ZrSnO4 [P2/c, #13], element: Zr
functional: harmonic phonons in HSE06 (as a correction to r2SCAN's)
lowest optical phonon at Γ (negative if imaginary) by HSE06: 139 cm⁻¹
highest phonon at Γ without the LO shift by HSE06: 761 cm⁻¹
lowest phonon among the waves that double the cell (negative if imaginary) by HSE06: 77 cm⁻¹
most imaginary phonon (negative, or 0 if there is none) by HSE06: 0 cm⁻¹
top of the phonon spectrum by HSE06: 767 cm⁻¹
mean phonon frequency by HSE06: 374 cm⁻¹